DFT results

With r2SCAN with HSE06 band edges, we obtain for Mg on Ga's site in Ga7AlAs8 (F-43m) (site 24g at 0.0 0.25 0.25) a trap level Et − Ev (−/0) of 0.04 eV and a trap depth Ec − Et (−/0) of 1.43 eV.

With r2SCAN+rVV10 with HSE06 band edges, we obtain for P4/mmm NbIr(110) on P63/mmc Li3P(10-10) (remark: this method failed a lab check: a barrier's change between two metals on one substrate) an electron Schottky barrier of -0.25 eV and a hole Schottky barrier of 1.53 eV.

Calculations on RhZn2Al (I-4m2) with DFT (r2SCAN) yield a number of electrons in occupied 4d states per Rh atom of 8.7, a DOS-weighted average of E − EF over occupied Rh 4d states of -2.75 eV, a number of electrons in occupied 3d states per Zn atom of 9.9, a DOS-weighted average of E − EF over occupied Zn 3d states of -7.80 eV, a number of electrons in occupied 3p states per Al atom of 2.9 and a DOS-weighted average of E − EF over occupied Al 3p states of -4.14 eV.

Calculations on Sr4AgAu3 (Pmm2) with DFT (r2SCAN) yield an unscreened plasma frequency of 4.06 eV, an rms electron group velocity at EF of 5.47 ×10⁵ m/s, a ρ0 × λ of 18.4 ×10⁻¹⁶ Ω m², a minimum plasma frequency of 3.35 eV, a Drude plasma energy (maximum over directions) of 4.78 eV and an electrical resistivity times electron mean free path (ρ·λ) for transport along the best axis of 14.0 ×10⁻¹⁶ Ω m².

Calculations on Ca3Ni4Ge4 (Immm) with DFT (r2SCAN) yield a CIE L* of 78, an a* coordinate in CIELAB color space of 3, a b* value of 7 and a C*ab of 7.

Calculations on valence-band holes in sodium trithiophosphate (Cmc2_1) with r2SCAN+SOC (remark: The holes are so heavy that they may hop rather than move in bands, which the calculation assumes) yield a thermoelectric power at 300 K and a carrier density of 1e+18 cm⁻³ of 716 μV/K, a thermoelectric power at 300 K and a carrier density of 1e+19 cm⁻³ of 517 μV/K, a thermoelectric power at 300 K and a carrier density of 1e+20 cm⁻³ of 322 μV/K and a thermoelectric power at 300 K and a carrier density of 1e+21 cm⁻³ of 141 μV/K.

With GFN1-xTB (tight binding), we obtain for ordered Ti0.75Hf0.25C (Cmmm) (under biaxial strain of -3% in the (001) plane, other dimensions fixed) a strain energy per atom of 34.96 meV/atom and a mean in-plane stress σ∥ (positive = tensile) of -19.59 GPa.

With r2SCAN+SOC, we obtain for Hf3MoW2N6 (R32) a formation enthalpy of -0.90 eV/atom.

With DFT (r2SCAN), we obtain for Ca2Pd4GeAs3 (P-4m2) a reflectance at 450 nm of 30 %, a reflectance at 550 nm of 58 %, a reflectance at 633 nm of 65 % and a reflectance at 650 nm of 66 %.

Calculations on Mg2Pt5Ga (Pbam) with DFT (r2SCAN) yield a reflectance at 450 nm of 62 %, a reflectance at 550 nm of 68 %, a reflectance at 633 nm of 67 % and a reflectance at 650 nm of 67 %.

Calculations on molybdenum in an interstitial position in anatase (titanium(IV) oxide) with hybrid DFT (HSE06) yield a trap level Et − Ev (3+/4+) of 2.92 eV and a trap depth Ec − Et (3+/4+) of 0.75 eV.

With HSE06 with r2SCAN's spin-orbit shift, we obtain for HfSe2/PdSe2 bilayer a calculated band gap of PdSe2 of 2.25 eV and a calculated band gap of HfSe2 of 1.13 eV.

Calculations on LaPtSi2 (Cmcm) with DFT (r2SCAN) yield a λ of 0.36, a proportion of the total e-ph coupling strength λ carried by the three lowest-lying branches of 16 %, a superconducting critical temperature Tc of 0.14 K, an anisotropic superconducting transition temperature of 0.16 K, a critical temperature Tc estimated with McMillan's equation of 0.17 K and a critical temperature Tc estimated with the Allen–Dynes equation of 0.17 K.

With r2SCAN+rVV10, we obtain for (H3O)Cl·H2O (P2_1/c) a formation enthalpy of -1.01 eV/atom.

With DFT-PBEsol, we obtain for MgRh5 (P-62m) a lowest zone-center optical phonon frequency (negative if imaginary) of 135.0 cm-1.

With r2SCAN+U shifted to the HSE06 gap, we obtain for MnVO4 (Pc) a refractive index n (λ → ∞) of 2.76, an electronic contribution to the dielectric constant of 7.62, an index of refraction n for 589 nm light of 3.64, a Δn (long-wavelength limit) of 0.379, a Δn at 589 nm of 0.861 and an E_onset (direct absorption, α = 1/μm) of 1.89 eV.